| formula | symmetry | system | theory | remark | result |
|---|---|---|---|---|---|
| tetragonal barium nickel tin oxide BaNi$_{2}$Sn$_{2}$O$_{7}$ | I4/mmm, #139 | 600 K | r2SCAN+U | - | cubic forces at classical thermal displacements percent of harmonic 20; four phonon percent of heat carrying phonons scattering 15; tunnelling percent of conductivity 18 |
| monoclinic yttrium silver tin sulfide Y$_{2}$Ag$_{3}$SnS$_{6}$ | C2/m, #12 | - | r2SCAN | - | computed band gap with spin-orbit coupling 0.00 eV |
| FeRh5Ir2 | I4/mmm | - | r2SCAN with spin–orbit coupling | - | orbital moments (spins along [0 1 −0.05], Ir) 0.002 μB |
| 3R-MoSeS | R3m | - | r2SCAN+rVV10 and r2SCAN | - | largest shear thickness coupling k2 2.5 %; largest clamped film e31f 0.68 C/m²; largest harvesting figure 3.3 GPa |
| 4H-silicon carbide | - | Sc-Sc pair ($\mathrm{Sc_{Si}}$–$\mathrm{Sc_{Si}}$) | HSE06 | another spin is within 0.1 eV | net spin moment (charge 0) 0 μB |
| tetragonal barium iridium zinc nitride Ba$_{2}$IrZnN | P4/mmm, #123 | - | r2SCAN+rVV10 | - | reflectance (450 nm) 47 %; reflectance (550 nm) 49 %; reflectance (633 nm) 46 %; reflectance (650 nm) 45 % |
| hexagonal Pd$_{2}$Si (palladium silicide) | P-62m, #189 | - | r2SCAN | - | mean phonon frequency (Pd) 136 cm-1; mean phonon frequency (Si) 279 cm-1 |
| rhombohedral lanthanum silver selenide LaAg$_{3}$Se$_{3}$ | R-3, #148 | holes | r2SCAN with spin–orbit coupling | - | highest power factor over relaxation time (300 K) 9.1 ×10¹⁰ W/(m K² s); highest power factor over relaxation time (600 K) 22 ×10¹⁰ W/(m K² s); highest power factor over relaxation time (900 K) 30 ×10¹⁰ W/(m K² s) |